CsF$_{7}$Xe (space group P2$_{1}$3, no. 198) / r2SCAN meta-GGA / powder SHG coefficient 0.26 pm/V / maximum second-order NLO coefficient d for co-polarized fundamental and SH waves 0.35 pm/V / refractive index 1.56 / Miller's delta 0.087 pm/V
GdOSeTl (space group P4/nmm, no. 129) / r2SCAN+rVV10 / E above hull 41 meV/atom / cohesive energy of the solid 5.28 eV atom⁻¹ / density 8.54 g/cc
AgErS$_{2}$ (space group I4$_{1}$md, no. 109) / r2SCAN with spin–orbit coupling / intrinsic Seebeck coefficient along the a axis at 900 K 59 μV/K / undoped thermopower at 900 K with ∇T along c -758 μV/K
CoCrF$_{6}$ (space group P-1, no. 2), at 600 K / r2SCAN+U / lattice contribution to the thermal conductivity along a within one grain of size 100 nm 3.6 W/mK / b-axis κ$_{ph}$ within one 100 nm crystallite 3.8 W/mK / lattice contribution to the thermal conductivity along c within one grain of size 100 nm 4.9 W/mK
CaSc2SiN4 (space group Cmcm) / r2SCAN with spin–orbit coupling / hole-band spin splitting 0.00 meV / valence-band spin-splitting coefficient α 0.00 eV Å / conduction-band spin splitting Δ$_{c}$ 0.00 meV / spin-splitting coefficient α for conduction electrons 0.00 eV Å
C$_{8}$H$_{11}$NO$_{2}$S (space group P-1, no. 2) / r2SCAN+rVV10 / 2p orbital population per C atom (occupied states) 2.9 / normalized first moment of the occupied C 2p projected density of states about the VBM -4.55 eV / 1s orbital population per H atom (occupied states) 0.6 / normalized first moment of the occupied H 1s projected density of states about the VBM -5.46 eV / 2p orbital population per O atom (occupied states) 4.8 / normalized first moment of the occupied O 2p projected density of states about the VBM -3.77 eV
Al$_{2}$O$_{11}$Te$_{4}$ (space group P2$_{1}$/c, no. 14), (101) face / r2SCAN meta-GGA / surface formation energy 0.5 J/m^2
LaO$_{8}$RuSr$_{3}$Zn (space group Amm2, no. 38) / HSE06 hybrid DFT / calculated E$_{g}$^dir 2.64 eV
NiCu5Au4 (space group P4/mmm) / r2SCAN meta-GGA / reflectivity for light of wavelength 450 nm 55 % / reflectivity for light of wavelength 550 nm 64 % / reflectivity for light of wavelength 633 nm 69 % / reflectivity for light of wavelength 650 nm 71 %
Cl$_{8}$Li$_{2}$PbTc (space group P-1, no. 2) / r2SCAN+rVV10 / volume per atom 24 Å³ per atom
Ag$_{2}$BaBi$_{2}$ (space group I4/mmm, no. 139) / r2SCAN+rVV10 / ε$_{2}$^inter(0.5 eV) 18 / ε$_{2}$^inter(0.75 eV) 18 / ε$_{2}$^inter(1 eV) 21 / ε$_{2}$^inter(1.25 eV) 22 / ε$_{2}$^inter(1.5 eV) 17 / ε$_{2}$^inter(2 eV) 12
K$_{2}$S$_{3}$SeZnZr (space group Cm, no. 8) / r2SCAN meta-GGA / net magnetic moment μ 0.0 μB per atom
film of Pmmn Cu$_{3}$Sn (100) on Pnma YFeO$_{3}$ (110) / r2SCAN+rVV10 with HSE06 band edges (remark: this method failed a lab check: a barrier's change between two metals on one substrate) / electron injection barrier 0.97 eV / hole injection barrier 2.66 eV
RhPtZn (space group Pm) / r2SCAN meta-GGA / volume per atom 14 Å³ per atom
MoNiPt$_{2}$ (space group Pmmn, no. 59) / r2SCAN meta-GGA / principal component of the electric field gradient at the molybdenum site -1.49 ×10²¹ V/m² / Mo quadrupolar coupling magnitude 0.794 MHz / highest-frequency Mo NQR line 0.229 MHz / principal component of the electric field gradient at the nickel site 1.24 ×10²¹ V/m² / EFG asymmetry (Ni) 0.65
As$_{4}$BeSn$_{2}$Zn (space group I-42m, no. 121) / r2SCAN meta-GGA / E above hull 4 meV/atom / cohesive energy of the solid 3.16 eV atom⁻¹ / density 5.35 g/cc / formation energy E$_{f}$ calculated with spin–orbit coupling (SOC) -0.252 eV atom⁻¹
Ge$_{2}$S$_{3}$Te (space group C2, no. 5), +0.5% uniaxial strain along [010] / TASK (remark: doubtful) / hole effective mass (harmonic mean over directions) 1.505 m₀
BaCoGa$_{6}$ (space group P4/mmm, no. 123), at 15 GPa / DFT (PBEsol) / electronic density of states near the Fermi level (within about 0.2 eV) 0.397 states/eV per atom
Ag$_{4}$BiIn (space group F-43m, no. 216) / r2SCAN meta-GGA / volume per atom 21 Å³ per atom
anticotunnite GeMg$_{2}$ / r2SCAN meta-GGA / 4s orbital population per Ge atom (occupied states) 1.7 / E$_{F}$-referenced center of mass of the occupied Ge 4s partial DOS -8.60 eV / 4p orbital population per Ge atom (occupied states) 4.5 / E$_{F}$-referenced center of mass of the occupied Ge 4p partial DOS -2.52 eV
HIO3 (space group P212121) / r2SCAN+rVV10 / calculated energy band gap 3.6 eV
Na$_{2}$O$_{6}$Si$_{2}$Zn (space group Fdd2, no. 43), at 600 K / r2SCAN meta-GGA / lattice thermal conductivity 1.7 W/mK / isotopically pure κ$_{ph}$ 1.7 W/mK / lattice thermal conductivity κ$_{L}$ for 100 nm grains 1.5 W/mK / lattice heat diffusivity 0.59 mm²/s / C$_{V}$ per unit volume 2.88 MJ/(m³ K) / heat-capacity-weighted mean anharmonic linewidth relative to frequency (%) 7.3
YMgZn17 (space group R3m) / r2SCAN meta-GGA / reflectivity for light of wavelength 450 nm 74 % / reflectivity for light of wavelength 550 nm 71 % / reflectivity for light of wavelength 633 nm 67 % / reflectivity for light of wavelength 650 nm 66 %
Ca3N2 (space group P-3m1) / HSE06 hybrid DFT / calculated energy band gap 2.7 eV; vs observed: Ca3N2 (α, anti-bixbyite, Ia-3): band gap = 1.55 eV